{"formula": "ordered Sn0.5Si0.5O2", "sg": "I-4", "xc": "PET-MAD-S 1.6 (machine-learned potential)", "volume [Å³/atom]": 18}